First-principles data

spinel HgCr₂S₄
functional: r2SCAN
hull distance: 0.0 meV per atom
energy of cohesion: 3.60 eV atom⁻¹
calculated density: 5.27 g cm⁻³
ΔE_f with SOC: -0.860 eV atom⁻¹
measured: density = 5.32 g/cm³ (spinel)

K3Tl3AgBr8 [C2/m]
functional: r2SCAN+rVV10
hull distance: 80 meV per atom
energy of cohesion: 2.84 eV atom⁻¹
calculated density: 4.46 g cm⁻³
ΔE_f with SOC: -1.143 eV atom⁻¹

CaYAgTe2S [Cmcm]
functional: r2SCAN+rVV10
hull distance: 92 meV per atom
energy of cohesion: 4.45 eV atom⁻¹
calculated density: 5.53 g cm⁻³
ΔE_f with SOC: -1.473 eV atom⁻¹

triclinic Cs₄Re₆(CN)₄S₉ [P1̄]
functional: r2SCAN+rVV10
hull distance: 0.0 meV per atom
energy of cohesion: 5.43 eV atom⁻¹
calculated density: 5.12 g cm⁻³
ΔE_f with SOC: -0.645 eV atom⁻¹

C7H7N3O2S [P-1]
functional: r2SCAN+rVV10
hull distance: 325 meV per atom
energy of cohesion: 4.78 eV atom⁻¹
calculated density: 1.61 g cm⁻³

orthorhombic Ba₂YCu₂CoO₇ [Pmmm]
functional: r2SCAN+U
hull distance: 24 meV per atom
calculated density: 6.30 g cm⁻³

monoclinic FeH₂P₂O₇ [C2/c]
functional: r2SCAN+U
hull distance: 0.0 meV per atom
calculated density: 3.06 g cm⁻³

monoclinic Na₂Ho₂B₂TeO₁₀ [P2₁/c]
functional: r2SCAN
remark: 4f levels left out
hull distance: 0.0 meV per atom
calculated density: 5.62 g cm⁻³
ΔE_f with SOC: -2.660 eV atom⁻¹

tetragonal Hf₂FePtBi₂ [I4̄2d]
functional: r2SCAN
hull distance: 111 meV per atom
energy of cohesion: 5.01 eV atom⁻¹
calculated density: 13.48 g cm⁻³
ΔE_f with SOC: -0.352 eV atom⁻¹

hexagonal MoO₃ [P6₃]
functional: r2SCAN
hull distance: 52 meV per atom
energy of cohesion: 5.56 eV atom⁻¹
calculated density: 4.89 g cm⁻³
measured: MoO3 (molybdite, orthorhombic, Pnma): density = 4.692 g/cm³ (294 K); MoO3 (rhombic, Pnma): cohesive energy = 5.5367 eV per atom (0 K)

monoclinic MgAl₂B₂₈ [Cm]
functional: r2SCAN
hull distance: 22 meV per atom
energy of cohesion: 5.97 eV atom⁻¹
calculated density: 2.61 g cm⁻³
measured: Mg0.5AlB14 (alloy, MgAlB14 type, orthorhombic, Imma): density = 2.6 g/cm³

monoclinic C₂H₈Br₂N₄S₂Se [P2₁/c]
functional: r2SCAN+rVV10
hull distance: 89 meV per atom
energy of cohesion: 3.72 eV atom⁻¹
calculated density: 2.52 g cm⁻³

monoclinic CsScBr₄ [C2/c]
functional: r2SCAN+rVV10
hull distance: 73 meV per atom
energy of cohesion: 3.80 eV atom⁻¹
calculated density: 3.80 g cm⁻³

triclinic BaAg₂CuV₂O₈ [P1̄]
functional: r2SCAN
hull distance: 13 meV per atom
energy of cohesion: 5.11 eV atom⁻¹
calculated density: 5.62 g cm⁻³

rhombohedral Cs₂SrPu₃O₁₂ [R3̄m]
functional: r2SCAN
hull distance: 38 meV per atom
energy of cohesion: 5.19 eV atom⁻¹
calculated density: 6.43 g cm⁻³
ΔE_f with SOC: -2.668 eV atom⁻¹

monoclinic Ca₃MgPa₂N₆ [C2/m]
functional: r2SCAN
hull distance: 46 meV per atom
energy of cohesion: 5.69 eV atom⁻¹
calculated density: 6.51 g cm⁻³
ΔE_f with SOC: -1.585 eV atom⁻¹